DFT results

Q: What does DFT-PBEsol give for Mg(Al) in B2 IrAl (1 out of 16)?
A: The substitution energy is 0.35 eV.

Task: estimate the DFT-r2SCAN result for tetragonal Bi2O2S (space group I4/mmm, no. 139).
Answer: electron effective mass 0.22 m_e

Task: estimate the DFT-r2SCAN result for monoclinic SrRuSi2 (space group P2_1/m, no. 11).
Answer: field gradient Vzz (Sr) -0.64 ×10²¹ V/m², field gradient's asymmetry (Sr) 0.61, quadrupole coupling size (Sr) 4.73 MHz, highest NQR line (Sr) 0.763 MHz, field gradient Vzz (Ru) 3.61 ×10²¹ V/m² and field gradient's asymmetry (Ru) 0.37

Q: What does r2SCAN+U+rVV10 give for monoclinic RbBiCrI6 (space group C2, no. 5)?
A: The electron mass (along b) is 5.8 m_e, the electron mass (at 17° from [101]) is 7.3 m_e and the electron mass (at 16° from [10−1]) is 23 m_e.

Task: estimate the DFT-r2SCAN result for Al(Hf)–Ti(Hf) in HfZrO4 (space group Pc, no. 7) (alloy with ordered site occupancy) (remark: Al_Hf–Ti_Hf can rearrange into a lower defect).
Answer: binding energy (positive if they attract) (Al_Hf(0) + Ti_Hf(0) → Al_Hf–Ti_Hf(0)) 0.18 eV, binding energy (positive if they attract) (Al_Hf(-1) + Ti_Hf(0) → Al_Hf–Ti_Hf(-1)) 0.18 eV, binding energy (positive if they attract) (Al_Hf(-1) + Ti_Hf(-1) → Al_Hf–Ti_Hf(-2)) -0.03 eV and binding energy (positive if they attract) (Al_Hf(-1) + Ti_Hf(-2) → Al_Hf–Ti_Hf(-3)) -0.15 eV

Q: What does r2SCAN+rVV10 give for Cs2LiEuCl6 (space group Fm-3m)?
A: The magnetisation is 0.24 T.

Task: estimate the r2SCAN with HSE06 band edges result for O vacancy in Cd2ZnO3 (space group Imm2) (site 2b at 0 0.5 0.72, in the growth that favours it most) (remark: further charges may be stable).
Answer: formation energy with Fermi level at valence band top (charge +2) -1.89 eV, formation energy with Fermi level at valence band top (charge +1) -0.68 eV and formation energy with Fermi level at valence band top (charge 0) 0.50 eV

Task: estimate the DFT-r2SCAN result for Y2Pt5Cu2Zn (space group P4/mbm).
Answer: reflectance (450 nm) 56 %, reflectance (550 nm) 60 %, reflectance (633 nm) 61 % and reflectance (650 nm) 61 %

Task: estimate the DFT-PBEsol result for tetragonal Ta2RuCo (space group P4/mmm, no. 123) (under an applied pressure of 8 GPa).
Answer: change in volume -2.914 %

Q: What does DFT-r2SCAN give for monoclinic Pd2Cu2AgAu2 (space group C2/m, no. 12)?
A: The reflectance (450 nm) is 53 %, the reflectance (550 nm) is 57 %, the reflectance (633 nm) is 62 % and the reflectance (650 nm) is 63 %.

Measurements on TiN (Fm-3m) find a C44 of 163 GPa (cubic).
Q: What does revPBE give for rock-salt TiN (space group Fm-3m)?
A: The elastic constant C33 is 554 GPa, the elastic constant C44 is 161 GPa and the elastic constant C66 is 161 GPa.

Q: What does MS2 give for V2O (space group P-3m1)?
A: The density of states within about 0.2 eV of the Fermi level is 0.639 states/eV per atom and the mean Fermi velocity is 2.736 10⁵ m/s.